Compound & Symmetry & System & Functional & Result \\
\hline
HfNbInC & P6$_3$mc & spin-orbit: if heavy & Ziman's formula (on r2SCAN's electron-phonon coupling, with PBEsol's spin-orbit correction) & (1/ρ)(dρ/dT) of the phonon-limited resistivity at 300 K in r2SCAN with any SOC correction 0.396 % per K \\
CaMg$_{14}$VO$_{16}$ & P4/mmm & - & r2SCAN+U & energy above the convex hull 43 meV per atom; ρ 3.68 g/cm^3 \\
Pm-3m TbMg (110) on top of P4$_2$/mnm RuO$_2$ (100) & - & - & r2SCAN+rVV10 & separation work 6.56 J m⁻²; minimum interfacial distance 1.94 Å; contact potential difference (CPD) -2.14 eV \\
CaPdAs & I41md & - & r2SCAN & E$_{form}$ -1.06 eV/atom \\